First-principles data

PrBS₃ in Pna2₁, orthorhombic by r2SCAN => phonon frequency ω of the mode with the highest Raman intensity 172 1/cm, area percentage of the strongest Raman peak 10, scattering efficiency of the most intense Raman band 150 ×10⁻⁹ per cm per sr, total Raman scattering efficiency 1400 ×10⁻⁹ per cm per sr, ⟨ε∞⟩ 6.08
Zn₃InAlSe₆ (zinc indium aluminum selenide) in R3, rhombohedral by r2SCAN and r2SCAN+rVV10 => highest linear electro-optical (Pockels) coefficient 3.03 pm/V, max. electro-optic FOM (n³r) 48.5 pm/V, highest n³r normalized by the relative permittivity in the field direction 4.86 pm/V